First-principles data

K2Na3OsO6 (C2/m, monoclinic) was studied in DFT (r2SCAN), where its effective mass of holes in the b direction equals 13 m_0 and its m_h at 14° to the (100) plane normal equals 17 m_0. RbLi2AgBr4 (I-42m, tetragonal) was studied in r2SCAN+rVV10, where its effective hole mass parallel to the ab plane equals 8.9 m_0 and its hole effective mass along the c axis equals 6.7 m_0.